DFT results

[PBEsol] Cd2Zn2TeSe3 [R3m]: unit cell volume (hexagonal axes) = 640.2 Å³, number of atoms in the cell = 24, volume per atom = 26.68 Å³
[MACE-MPA-0 (machine-learned potential)] barium scandium hafnium oxide (BaSc2HfO6) [R32]: unit cell volume (hexagonal axes) = 404.7 Å³, number of atoms in the cell = 30
[r2SCAN+rVV10] ScSbTe3 [R3m]: conventional cell volume (hexagonal axes, Z = 3) = 467.6 Å³
[r2SCAN+U] KCeVWO6 [Cm]: cell volume = 246.8 Å³, number of atoms in the cell = 20, volume per atom = 12.34 Å³
[r²SCAN] Ba6Ni3ScHfOsO18 [R3m]: volume of the conventional unit cell (hexagonal axes, Z = 3) = 1191 Å³
[SevenNet-l3i5 (machine-learned potential)] MoCrAl intermetallic [I4mm]: cell volume = 83.73 Å³, number of formula units Z = 2
[PBEsol] Ga6AsN5 [P31m]: unit cell volume (12 atoms) = 154.0 Å³
[PET-OMat-S+D3(BJ) (machine-learned potential)] COTe [R3m]: unit cell volume (hexagonal axes, Z = 3) = 238.4 Å³
[GFN1-xTB (tight binding)] β-tin Ge [I41/amd]: cell volume = 76.86 Å³, number of atoms in the cell = 4
[PBE] praseodymium copper carbide (PrCu3C2) [P6/mmm]: conventional cell volume (6 atoms) = 72.35 Å³, volume per atom = 12.06 Å³
[PET-OMAD-S (machine-learned potential)] NaPtInPb intermetallic [F-43m]: cell volume V (Z = 4) = 327.8 Å³, volume per atom = 20.49 Å³
[r²SCAN] Cd2Sn2S3Te [P3m1]: unit-cell volume (8 atoms) = 239.4 Å³
[PET-OMat-S (machine-learned potential)] Co2Ir2Sb4TeSe3 [P1]: cell volume V (12 atoms) = 239.7 Å³
[r²SCAN] Li4SrAl intermetallic [Cmcm]: unit-cell volume (Z = 4) = 603.4 Å³, volume per atom = 25.14 Å³
[PBE] Hg4SSe2Te [Pm]: unit cell volume (8 atoms) = 250.6 Å³
[AM05] Sn2Sb2Se5 [Cm]: unit cell volume (Z = 2) = 499.5 Å³